DFT results

According to r²SCAN+D3(BJ)-ATM, the (100) surface of Mg4Zn3O7 (space group C2/m) (9.5 Å film) has a theoretical E_gap of 2.16 eV. At the HSE level, Sr(SCN)2 (space group C2/m) shows a theoretical E_gap of 4.46 eV.